{"compound": "SnKClI2", "space_group": "P2_1/m, monoclinic", "method": "vdW-DF2", "cell volume (Z = 2) [Å³]": 399.0, "volume per atom [Å³]": 39.90}
{"compound": "Y2Ge2O7 (yttrium pyrogermanate)", "space_group": "P4_32_12, tetragonal", "method": "GGA-PBEsol", "cell volume (44 atoms) [Å³]": 571.9}
{"compound": "GaMo2C", "space_group": "P-6m2, hexagonal", "method": "CHGNet 0.3.0 (machine-learned potential)", "cell volume (Z = 1) [Å³]": 53.38}
{"compound": "Pt2Ge3", "space_group": "Pnma", "method": "r²SCAN", "cell volume [Å³]": 352.0, "number of atoms in the cell": 20}
{"compound": "Bi2MgEu", "space_group": "I4/mmm, tetragonal", "method": "GGA-PBEsol", "cell volume (16 atoms) [Å³]": 460.3, "volume per atom [Å³]": 28.77}
{"compound": "Zn3CuLuTe5", "space_group": "P3m1, trigonal", "method": "r²SCAN", "cell volume [Å³]": 280.8, "number of atoms in the cell": 10}
{"compound": "Ru4AsP", "space_group": "P4mm, tetragonal", "method": "LAK", "cell volume [Å³]": 88.09, "number of formula units Z": 1}
{"compound": "Pt2Co3Fe3", "space_group": "Fmmm, orthorhombic", "method": "r²SCAN", "remark": "doubtful: it relaxed to a cell whose proportions differ from the given one's by over 8%", "cell volume [Å³]": 406.7, "number of formula units Z": 4}
{"compound": "Sn2PbSi5", "space_group": "P-42m", "method": "TPSS", "cell volume (Z = 1) [Å³]": 210.3}
{"compound": "BaHfSb2", "space_group": "R-3m", "method": "r2SCAN+rVV10", "cell volume (hexagonal axes) [Å³]": 381.8, "number of atoms in the cell": 12}
{"compound": "LaCa2Si6", "space_group": "P6/mmm, hexagonal", "method": "GGA-PBEsol", "cell volume [Å³]": 182.2, "number of formula units Z": 1, "volume per atom [Å³]": 20.25}
{"compound": "ZrSc2PbO6", "space_group": "R32, rhombohedral", "method": "GGA-PBEsol", "cell volume (hexagonal axes, Z = 3) [Å³]": 378.6}
{"compound": "SnGe3Pb3C3", "space_group": "R3m, rhombohedral", "method": "rVV10", "cell volume (hexagonal axes) [Å³]": 633.0, "number of atoms in the cell": 30}
{"compound": "Al3NiPtPdZr3", "space_group": "P-6, hexagonal", "method": "MACE-MPA-0 (machine-learned potential)", "cell volume [Å³]": 155.6, "number of atoms in the cell": 9}
{"compound": "PtZrSe4", "space_group": "P2/c, monoclinic", "method": "PBE+D3(BJ)", "cell volume [Å³]": 270.3, "number of formula units Z": 2}
{"compound": "AuK5P2", "space_group": "R-3m, rhombohedral", "method": "HSE06", "cell volume (hexagonal axes, Z = 3) [Å³]": 729.8, "volume per atom [Å³]": 30.41}
{"compound": "gaspéite (nickel carbonate)", "method": "vdW-DF3-opt2", "cell volume (hexagonal axes, 30 atoms) [Å³]": 267.3, "volume per atom [Å³]": 8.910}
{"compound": "YIn3Sc2N6", "space_group": "C2/m, monoclinic", "method": "PET-OMAD-S (machine-learned potential)", "cell volume (Z = 2) [Å³]": 297.0}
{"compound": "As2Se3 (arsenic triselenide)", "space_group": "C2/m, monoclinic", "method": "PBE+D3(BJ)", "cell volume (20 atoms) [Å³]": 455.3}
{"compound": "Pt8OsFe7", "space_group": "I4/mmm, tetragonal", "method": "r²SCAN", "cell volume [Å³]": 448.6, "number of formula units Z": 2}
{"compound": "Sc6Zn6Sn2Si", "space_group": "C2/m", "method": "LDA", "cell volume (30 atoms) [Å³]": 520.1}
{"compound": "SnHfCuO5", "space_group": "Cc, monoclinic", "method": "r2SCAN+rVV10", "cell volume [Å³]": 376.6, "number of atoms in the cell": 32}
{"compound": "delafossite copper indium oxide", "method": "GGA-PBEsol", "cell volume (hexagonal axes) [Å³]": 164.2, "number of formula units Z": 3, "volume per atom [Å³]": 13.69}
{"compound": "CdSn4Se5", "space_group": "R-3m", "method": "GGA-PBEsol", "cell volume (hexagonal axes) [Å³]": 767.4, "number of formula units Z": 3, "volume per atom [Å³]": 25.58}